G0W0 from r²SCAN predicts that cubic Cd$_2$Ge$_3$O$_8$ in P4$_3$32 has a complexity factor of the holes by G0W0 of 4.4, a hole mass by G0W0, in the lightest direction of 4.77 mₑ, a hole mass by G0W0, in the heaviest direction of 4.77 mₑ, an assured complexity factor of the holes by G0W0 of 1.6 and an assured density-of-states mass of the holes by G0W0 of 7.79 mₑ.